Calculated properties

[r²SCAN+rVV10] ScTaS4 (C2/m, #12): compression modulus = 38 GPa
[r²SCAN+rVV10 with HSE06 band edges] Mo2Se3S (P3m1), S vacancy: ZPL position for hole capture by a center of charge -1 = 0.87 eV, reorganization energy for hole capture by the q = -1 defect = 0.07 eV, luminescence band maximum for radiative capture of a hole by the defect with charge -1 = 0.80 eV, spectral width of the emission at T = 300 K (h⁺ capture, initial q = -1) = 0.14 eV
[r²SCAN+rVV10] C10H8Cl2Fe (C2/c): band gap pressure coefficient = 16.7 meV/GPa, computed change in band gap per unit volumetric strain = -0.23 eV, computed direct band gap deformation potential ∂Eg,dir/∂ln V = -0.27 eV, incompressibility K = 13.9 GPa
[r2SCAN meta-GGA] Heusler Co2VSn, (100)-oriented surface, terminated by a half-occupied layer of Co, with VSn beneath: local moment on the cobalt atoms nearest the surface = 0.77 μB, local moment on the vanadium atoms nearest the surface = 1.02 μB
[DD-RSH-CAM] La3YO6 (Ia-3), Mg on Y's site (remark: further charges may be stable): (+/2+) defect level above the top of the valence band = 1.76 eV, (+/2+) defect level below the bottom of the conduction band = 4.11 eV, (-/+) defect level above the top of the valence band = 2.05 eV, (-/+) defect level below the bottom of the conduction band = 3.81 eV
[HSE06 hybrid DFT] NaLuI4 (P2/c, #13): E_form = -1.46 eV atom⁻¹
[r²SCAN+rVV10] Cu2WS4 on MoS2: interlayer binding energy = 14.6 meV/Å^2, d_int = 3.28 angstrom, interlayer dipole step = -0.0274 eV
[r²SCAN+rVV10] BaMn2OTe2 (Imm2, #44): net spin moment = 0.00 μ_B/atom
[r2SCAN meta-GGA] Ca2Rh3GaSi4 (P-4m2, #115): L* = 77, a* = 9, b* (CIELAB color) = 10, CIELAB chroma = 13
[r²SCAN+U] MnAlGeO5 (Pnnm, #58): energy above the convex hull = 0.0 meV per atom, density ρ = 4.00 g/cm³
[r2SCAN meta-GGA] Pd7Bi2Se2 (C2/m, #12): R at λ = 450 nm = 51 %, R at λ = 550 nm = 53 %, R at λ = 633 nm = 53 %, R at λ = 650 nm = 54 %
[r²SCAN+U] Ac2NbVO6 (R-3, #148): net spin moment = 0.20 μ_B/atom
[DFT-LDA] CoAu7 (I4/mmm, #139) (remark: not the ground state): electronic density of states near the Fermi level (within about 0.2 eV) = 0.892 states/eV per atom, spin polarisation near the Fermi level = -65.36 %, largest on-site spin moment = 1.617 μB
[HSE03] Pt5Si3 (Pbam, #55): V/N = 15.0 Å^3/atom
[r2SCAN meta-GGA] TaRu2P (Cmcm, #63): R at λ = 450 nm = 55 %, R at λ = 550 nm = 56 %, R at λ = 633 nm = 58 %, R at λ = 650 nm = 58 %
[r²SCAN+U] Ba3CrZr2O9 (C2/m, #12): separation of the two highest valence bands in the VBM spin channel = 0.00 eV